First-principles data

Q: What does SevenNet-l3i5 (machine-learned potential) give for In4NSb3 (Pmm2)?
A: The unit cell volume is 244.6 Å³ and the number of formula units Z is 1.

Task: estimate the DFT-r2SCAN result for Ba3Mg2 (P4/mmm).
Answer: unit cell volume 470.2 Å³, number of atoms in the cell 10 and volume per atom 47.02 Å³